Calculated properties

We ran DFT-r2SCAN on the Au3In (010) surface in Pmmn, No. 59 (top layer half a plane of AuIn, then 2 Au) and found that its surface energy is 0.67 J/m2. When the Nb2O5 (010) surface in Cmmm, No. 65 is calculated with DFT-r2SCAN, the surface energy is 0.75 J/m2. When the Ba3SrAl2Os2O12 (100) surface in Pn-3m, No. 224 is calculated with DFT-r2SCAN, the surface energy is 1.45 J/m2. When the PtHfTe4 (013) surface in Pmn21, No. 31 is calculated with r2SCAN+D4 (remark: perhaps lowered by a distortion), the surface energy is 0.32 J/m2. We ran r2SCAN+U+rVV10 on the hexagonal FeInO3 (11-20) surface and found that its surface energy is 1.60 J/m2. We ran r2SCAN+SOC on the Pd8Au2Te (100) surface in C2/m, No. 12 (20.6 Å thick film) (remark: doubtful: it includes the strain energy of another functional's geometry) and found that its surface energy is 1.63 J/m2. When the ThRuSi3 (100) surface in I4mm, No. 107 (6.3 Å thick film) is calculated with DFT-HSE06 (remark: doubtful: it includes the strain energy of another functional's geometry), the surface energy is 1.62 J/m2. We ran DFT-r2SCAN on the Rb3Mg4Ga4NOF24 (001) surface in Cm, No. 8 (remark: may be polar) and found that its surface energy is 0.45 J/m2.